[r²SCAN with HSE06 band edges] chalcopyrite ZnSnP2 in I-42d, Li on Zn's site, in the growth that favours it most: defect formation energy at mid-gap = 0.44 eV
[r²SCAN with HSE06 band edges] Sr4Nb2O9 in P6_3/m, interstitial Sr, in the growth regime where the defect forms most readily (remark: further charges may be stable): defect formation energy at mid-gap = -0.34 eV
[r²SCAN with HSE06 band edges] SrGa2O4 in P2_1, O monovacancy, 2a site, fractional coordinates 0.43, 0.17, 0.26, growth limit where the defect forms most readily (remark: further charges may be stable): defect formation energy at mid-gap = 0.69 eV